First-principles data

According to r²SCAN+rVV10, C8H2Ni2O6 (R3m) has a distance to the convex hull of 265 meV/atom, a cohesive energy per atom of 5.77 eV per atom and a calculated density of 1.21 g cm⁻³.

According to r²SCAN+U, cobaltomenite (CoSeO₃·2H₂O) has a distance to the convex hull of 0.0 meV/atom and a calculated density of 3.44 g cm⁻³. In the lab, it shows a density of 3.39 g/cm³ (cobaltomenite).

At the r²SCAN+rVV10 level, LiBaTaS₄ (P2₁/m, no. 11) shows a distance to the convex hull of 89 meV/atom, a cohesive energy per atom of 5.08 eV per atom, a calculated density of 4.21 g cm⁻³ and a formation energy E_f calculated with spin–orbit coupling (SOC) of -1.576 eV per atom.

At the r²SCAN+rVV10 level, Rb₂IBr₃ (P4₂/nmc, no. 137) shows a distance to the convex hull of 90 meV/atom, a cohesive energy per atom of 2.56 eV per atom, a calculated density of 3.57 g cm⁻³ and a formation energy E_f calculated with spin–orbit coupling (SOC) of -1.296 eV per atom.